Simulation summary

Compound	Symmetry	Theory	Remark	Result
Ba7Au2N2	C2/m	DFT-r2SCAN	-	zz component of the N electric-field-gradient tensor in its principal axis system 0.84 ×10²¹ V/m²; N-site field-gradient asymmetry parameter 0.29; abs(CQ) for N 0.417 MHz; highest nuclear quadrupole resonance frequency of nitrogen 0.343 MHz
CoPd5Te	P4/mmm, No. 123	DFT-r2SCAN	-	ρ × λ (worst axis) 29.6 ×10⁻¹⁶ Ω m²
melt-quenched amorphous Te-Si-As (11 at.% Si and 8 at.% As, balance Te)	-	r2SCAN with HSE06's shift	a learned potential made the glass; this method failed a lab check: Tauc gap, between like materials	computed optical gap E_opt from Tauc extrapolation 0.629 eV
CeAuAl	Pnma	DFT-r2SCAN	-	elastic constant C11 129 GPa; elastic constant C12 42.6 GPa; elastic constant C13 62.8 GPa; elastic constant C22 134 GPa; elastic constant C23 61.4 GPa; elastic constant C33 92.3 GPa
MgF2(110) with a ScPdSb(110) overlayer	-	r2SCAN+rVV10 with HSE06 band edges	-	VBO (ScPdSb relative to MgF2) 7.29 eV; CBO (ScPdSb relative to MgF2) -1.95 eV
Sr3BiN(110)/TiO2(101) [I4_1/amd] interface	-	r2SCAN+rVV10	-	work of separation 0.93 J/m2; minimum atom–atom distance between film and substrate 2.42 angstrom
BaPuV2O8	C2/m	DFT-r2SCAN	-	absolute value of the spin moment μS at the Pu site (SOC included) 3.33 Bohr magnetons; total ms (with SOC) 3.84 μB per formula unit
Ge5C	P2_1, No. 4	rMS-RPBEl	-	density of electronic states g(E) within roughly 0.4 eV on either side of the Fermi level 0.324 states/eV per atom